Calculated properties

PET-OMat-S (machine-learned potential) predicts that TiV2NbO8 (space group Cmmm) has a volume of the conventional unit cell (24 atoms) of 265.6 Å³.
r2SCAN meta-GGA gives CuGaSiSe4 (space group Aem2, No. 39) a volume of the conventional unit cell of 654.0 Å³ and a number of atoms in the cell of 28.
r2SCAN meta-GGA gives CsHoZnTe3 (space group Cmcm, No. 63) a volume of the conventional unit cell of 877.9 Å³ and a number of atoms in the cell of 24.
r2SCAN meta-GGA predicts that NbO(AsO4) (space group P4/n, No. 85) has a volume of the conventional unit cell of 176.1 Å³ and a number of atoms in the cell of 14.
r2SCAN meta-GGA predicts that NaCa5Nb6O19 (space group C2, No. 5) has a volume of the conventional unit cell (124 atoms) of 1619 Å³ and a volume per atom of 13.06 Å³.
DFT (PBE) predicts that WSi2 (space group Cmcm, No. 63) has a volume of the conventional unit cell (12 atoms) of 180.7 Å³ and a volume per atom of 15.06 Å³.
MACE-MPA-0 (machine-learned potential) gives Sn3Si (space group Pmma) a volume of the conventional unit cell of 249.5 Å³ and a number of formula units Z of 2.
r2SCAN meta-GGA predicts that Tm2IrGa3 (space group Cm, No. 8) has a volume of the conventional unit cell (12 atoms) of 227.4 Å³.
PET-MAD-S 1.6 (machine-learned potential) predicts that TiV3C3 (space group R3m, No. 160) has a volume of the conventional unit cell (hexagonal axes) of 213.4 Å³ and a number of formula units Z of 3.
r²SCAN+rVV10 predicts that YInTe (space group P4/nmm) has a volume of the conventional unit cell (Z = 2) of 167.0 Å³.
r²SCAN+rVV10 predicts that K2Se2 (space group P-62m, No. 189) has a volume of the conventional unit cell of 406.0 Å³, a number of atoms in the cell of 12 and a volume per atom of 33.83 Å³.
r²SCAN-L gives KTl3I4 (space group Cmmm, No. 65) a volume of the conventional unit cell (Z = 2) of 706.6 Å³ and a volume per atom of 44.16 Å³.
DFT (PBEsol) predicts that TlFeF6 (space group R-3, No. 148) has a volume of the conventional unit cell (hexagonal axes) of 340.9 Å³ and a number of atoms in the cell of 24.
HSE06 hybrid DFT gives CrB-type NbB a volume of the conventional unit cell (8 atoms) of 90.08 Å³.
SevenNet-0 (machine-learned potential) predicts that Pb4SeS3 (space group Cmmm) has a volume of the conventional unit cell (16 atoms) of 445.5 Å³.
DFT (PBE) predicts that FeCoSi4 (space group Cmce, No. 64) has a volume of the conventional unit cell (Z = 8) of 611.5 Å³ and a volume per atom of 12.74 Å³.